Calculated properties

SnBi₄S₇ (space group P3̄m1, trigonal)
functional: r²SCAN+rVV10
constant-volume heat capacity at 50 K: 116 J/(mol K)
constant-volume heat capacity at 100 K: 208 J/(mol K)
constant-volume heat capacity at 200 K: 269 J/(mol K)
constant-volume heat capacity at 298 K: 286 J/(mol K)
constant-volume heat capacity at 600 K: 295 J/(mol K)
constant-volume heat capacity at 1000 K: 298 J/(mol K)

lead iodate (Pb(IO3)2) (space group Pbcn, orthorhombic)
functional: r²SCAN+rVV10
constant-volume heat capacity at 50 K: 50.4 J/(mol K)
constant-volume heat capacity at 100 K: 99.0 J/(mol K)
constant-volume heat capacity at 200 K: 151.2 J/(mol K)
constant-volume heat capacity at 298 K: 179.1 J/(mol K)
constant-volume heat capacity at 600 K: 209.7 J/(mol K)
constant-volume heat capacity at 1000 K: 218.7 J/(mol K)

Bi₂O₆Se (space group Ccce, orthorhombic)
functional: r2SCAN
constant-volume heat capacity at 50 K: 47.7 J/(mol K)
constant-volume heat capacity at 100 K: 92.7 J/(mol K)
constant-volume heat capacity at 200 K: 149.4 J/(mol K)
constant-volume heat capacity at 298 K: 177.3 J/(mol K)
constant-volume heat capacity at 600 K: 208.8 J/(mol K)
constant-volume heat capacity at 1000 K: 218.7 J/(mol K)

chromia (Cr2O3) (space group R3̄c, rhombohedral)
functional: r²SCAN+U
constant-volume heat capacity at 50 K: 4.0 J/(mol K)
constant-volume heat capacity at 100 K: 21.5 J/(mol K)
constant-volume heat capacity at 200 K: 62.5 J/(mol K)
constant-volume heat capacity at 298 K: 87.5 J/(mol K)
constant-volume heat capacity at 600 K: 113.5 J/(mol K)
constant-volume heat capacity at 1000 K: 120.5 J/(mol K)
observed: heat capacity = 114 J/(mol K) (273 to 373 K, mean over 0-100 C)

iridarsenite (iridium diarsenide) (IrAs2) (space group P2₁/c, monoclinic)
functional: r2SCAN
constant-volume heat capacity at 50 K: 13.2 J/(mol K)
constant-volume heat capacity at 100 K: 39.9 J/(mol K)
constant-volume heat capacity at 200 K: 62.4 J/(mol K)
constant-volume heat capacity at 298 K: 68.7 J/(mol K)
constant-volume heat capacity at 600 K: 73.2 J/(mol K)
constant-volume heat capacity at 1000 K: 74.4 J/(mol K)

In₂Mg₂Se₅ (space group P3̄m1, trigonal)
functional: r²SCAN+rVV10
constant-volume heat capacity at 50 K: 81.0 J/(mol K)
constant-volume heat capacity at 100 K: 152.1 J/(mol K)
constant-volume heat capacity at 200 K: 200.7 J/(mol K)
constant-volume heat capacity at 298 K: 213.3 J/(mol K)
constant-volume heat capacity at 600 K: 221.4 J/(mol K)
constant-volume heat capacity at 1000 K: 223.2 J/(mol K)

Na2FeF5 (space group C2/c)
functional: r²SCAN+U
constant-volume heat capacity at 50 K: 34.4 J/(mol K)
constant-volume heat capacity at 100 K: 88.0 J/(mol K)
constant-volume heat capacity at 200 K: 148.0 J/(mol K)
constant-volume heat capacity at 298 K: 172.0 J/(mol K)
constant-volume heat capacity at 600 K: 192.0 J/(mol K)
constant-volume heat capacity at 1000 K: 196.8 J/(mol K)

ZnMg₃O₄ (space group R3̄m, rhombohedral)
functional: r2SCAN
constant-volume heat capacity at 50 K: 8.8 J/(mol K)
constant-volume heat capacity at 100 K: 43.2 J/(mol K)
constant-volume heat capacity at 200 K: 116.0 J/(mol K)
constant-volume heat capacity at 298 K: 152.0 J/(mol K)
constant-volume heat capacity at 600 K: 185.6 J/(mol K)
constant-volume heat capacity at 1000 K: 194.4 J/(mol K)

InNiNa₂F₇ (space group Pnma, orthorhombic)
functional: r²SCAN+U
constant-volume heat capacity at 50 K: 47 J/(mol K)
constant-volume heat capacity at 100 K: 121 J/(mol K)
constant-volume heat capacity at 200 K: 205 J/(mol K)
constant-volume heat capacity at 298 K: 238 J/(mol K)
constant-volume heat capacity at 600 K: 264 J/(mol K)
constant-volume heat capacity at 1000 K: 271 J/(mol K)

LiZnN (space group F-43m)
functional: r2SCAN
constant-volume heat capacity at 50 K: 7.5 J/(mol K)
constant-volume heat capacity at 100 K: 20.4 J/(mol K)
constant-volume heat capacity at 200 K: 43.5 J/(mol K)
constant-volume heat capacity at 298 K: 56.7 J/(mol K)
constant-volume heat capacity at 600 K: 69.6 J/(mol K)
constant-volume heat capacity at 1000 K: 72.9 J/(mol K)

Gd3(BO3)2F3 (space group C2/c)
functional: r2SCAN
constant-volume heat capacity at 50 K: 43 J/(mol K)
constant-volume heat capacity at 100 K: 115 J/(mol K)
constant-volume heat capacity at 200 K: 204 J/(mol K)
constant-volume heat capacity at 298 K: 249 J/(mol K)
constant-volume heat capacity at 600 K: 309 J/(mol K)
constant-volume heat capacity at 1000 K: 333 J/(mol K)

ZnCuY₂As₂O₂ (space group P4̄m2, tetragonal)
functional: r2SCAN
constant-volume heat capacity at 50 K: 52.0 J/(mol K)
constant-volume heat capacity at 100 K: 108.0 J/(mol K)
constant-volume heat capacity at 200 K: 158.4 J/(mol K)
constant-volume heat capacity at 298 K: 176.8 J/(mol K)
constant-volume heat capacity at 600 K: 192.8 J/(mol K)
constant-volume heat capacity at 1000 K: 196.8 J/(mol K)